Simulation summary

r²SCAN gives SnCaO3 in #63 a crystallographic density Dx of 5.64 g/cm3, a formation energy with respect to competing phases of 33 meV/atom and a cohesive energy Ec of 5.24 eV per atom. When SnCaO3 (perovskite type, Pnma) is measured, the density is 5.572 g/cm³ (X-ray cell volume).
r²SCAN predicts that Tc2ZrSi in #63 has a crystallographic density Dx of 8.38 g/cm3, a formation energy with respect to competing phases of 84 meV/atom, a cohesive energy Ec of 6.35 eV per atom and a N(EF) of 0.43 per eV per atom.
PBE gives CrSe2 in #122 a crystallographic density Dx of 4.20 g/cm3, a formation energy with respect to competing phases of 283 meV/atom, a cohesive energy Ec of 3.32 eV per atom and a N(EF) of 0.49 per eV per atom.
PBE predicts that MnNiF6 in #225 has a crystallographic density Dx of 3.41 g/cm3, a formation energy with respect to competing phases of 23 meV/atom and a cohesive energy Ec of 4.04 eV per atom.
r²SCAN predicts that Na2Co3O6 in C2/m has a crystallographic density Dx of 4.82 g/cm3, a formation energy with respect to competing phases of -1 meV/atom, a cohesive energy Ec of 4.55 eV per atom and a N(EF) of 0.20 per eV per atom.
r²SCAN gives Ga2Co2Ge in #164 a crystallographic density Dx of 8.25 g/cm3, a formation energy with respect to competing phases of 16 meV/atom, a cohesive energy Ec of 3.95 eV per atom and a N(EF) of 0.61 per eV per atom.
r²SCAN gives HgTiB in #164 a crystallographic density Dx of 10.15 g/cm3, a formation energy with respect to competing phases of 12 meV/atom, a cohesive energy Ec of 4.36 eV per atom and a N(EF) of 0.22 per eV per atom.
r2SCAN+rVV10 predicts that GaAcF6 in #148 has a crystallographic density Dx of 6.96 g/cm3 and a cohesive energy Ec of 5.32 eV per atom.
r2SCAN+rVV10 predicts that CsIBr2 in #63 has a crystallographic density Dx of 4.26 g/cm3, a formation energy with respect to competing phases of 52 meV/atom and a cohesive energy Ec of 2.38 eV per atom. In experiments on CsIBr2 (orthorhombic, Pnma), the density is 4.2 g/cm³.
r²SCAN gives Nb4TaTe4 in #87 (ISPIN = 1) a crystallographic density Dx of 8.86 g/cm3, a cohesive energy Ec of 5.17 eV per atom and a N(EF) of 0.513 per eV per atom.
r²SCAN gives Ni3Cs2Se4 in #69 a crystallographic density Dx of 5.14 g/cm3, a formation energy with respect to competing phases of -72 meV/atom and a cohesive energy Ec of 3.61 eV per atom.
r²SCAN gives Os7Sc4Si6 in #229 a crystallographic density Dx of 10.85 g/cm3, a cohesive energy Ec of 6.60 eV per atom and a N(EF) of 0.84 per eV per atom.
r²SCAN predicts that Ce2FeReN6 in P21/c has a crystallographic density Dx of 8.92 g/cm3, a formation energy with respect to competing phases of 126 meV/atom, a cohesive energy Ec of 5.69 eV per atom and a N(EF) of 0.46 per eV per atom.
r²SCAN gives Ga6Fe6Sc in #191 a crystallographic density Dx of 7.34 g/cm3, a cohesive energy Ec of 4.03 eV per atom and a N(EF) of 0.38 per eV per atom.
r2SCAN+rVV10 gives Au4Ba3Se4F2 in #121 a crystallographic density Dx of 8.14 g/cm3 and a cohesive energy Ec of 4.40 eV per atom.
PBE predicts that VIr in Pmma has a crystallographic density Dx of 14.50 g/cm3, a formation energy with respect to competing phases of 56 meV/atom, a cohesive energy Ec of 6.83 eV per atom and a N(EF) of 1.37 per eV per atom.
r2SCAN+U gives CrMnCa2O6 in #12 a crystallographic density Dx of 4.52 g/cm3.
r²SCAN gives AlGaTi in #141 a crystallographic density Dx of 5.20 g/cm3, a formation energy with respect to competing phases of 1 meV/atom, a cohesive energy Ec of 4.18 eV per atom and a N(EF) of 0.29 per eV per atom.
PBE gives WCaSr2O6 in #14 a crystallographic density Dx of 5.79 g/cm3, a formation energy with respect to competing phases of -41 meV/atom and a cohesive energy Ec of 6.03 eV per atom.
optB86b-vdW predicts that SnHSI in #12 has a crystallographic density Dx of 4.62 g/cm3 and a formation energy with respect to competing phases of 26 meV/atom.
r²SCAN gives PdSrH2 in #127 a crystallographic density Dx of 5.85 g/cm3, a cohesive energy Ec of 3.23 eV per atom and a N(EF) of 0.106 per eV per atom.
r2SCAN+U gives Fe2MnLi3F12 in #18 a crystallographic density Dx of 3.56 g/cm3 and a formation energy with respect to competing phases of 5 meV/atom.
r²SCAN predicts that V2WRu9 in R3m has a crystallographic density Dx of 12.10 g/cm3, a cohesive energy Ec of 6.25 eV per atom and a N(EF) of 1.06 per eV per atom.
PBE predicts that Zn2SiS4 in #121 has a crystallographic density Dx of 3.20 g/cm3 and a cohesive energy Ec of 3.46 eV per atom.
r²SCAN predicts that Ba3H2TeI2 in I4mm has a crystallographic density Dx of 4.71 g/cm3, a formation energy with respect to competing phases of 68 meV/atom and a cohesive energy Ec of 3.49 eV per atom.
PBEsol gives GaLa3N in #221 a crystallographic density Dx of 6.66 g/cm3 and a N(EF) of 0.51 per eV per atom.
r2SCAN+rVV10 predicts that NaBiO3 in C2/m has a crystallographic density Dx of 6.28 g/cm3, a formation energy with respect to competing phases of 46 meV/atom and a cohesive energy Ec of 3.72 eV per atom. In the lab, NaBiO3 (R-3) shows a density of 6.5 g/cm³ (given as relative density).
r²SCAN predicts that ZrTiN2 in I41/amd has a crystallographic density Dx of 6.38 g/cm3, a cohesive energy Ec of 6.86 eV per atom and a N(EF) of 0.406 per eV per atom.
r²SCAN gives Ni2TiHf3Si4 in #8 a crystallographic density Dx of 8.98 g/cm3, a cohesive energy Ec of 6.05 eV per atom and a N(EF) of 0.56 per eV per atom.
r2SCAN+rVV10 predicts that wurtzite-derived MoZn3N4 has a crystallographic density Dx of 6.03 g/cm3, a formation energy with respect to competing phases of -115 meV/atom and a cohesive energy Ec of 4.17 eV per atom.
PBEsol predicts that AuCa2Ge in #38 has a crystallographic density Dx of 6.06 g/cm3 and a N(EF) of 0.51 per eV per atom.
r²SCAN gives SnCs2Br4Cl2 in #139 a crystallographic density Dx of 4.061 g/cm3, a mean nearest-neighbour distance of 2.838 Å, an a-axis length of 7.629 Å, a lattice constant c of 10.89 Å, a mean nearest-neighbor distance dNN(Cl) of 2.470 Å and a mean nearest-neighbor distance dNN(Br) of 2.621 Å.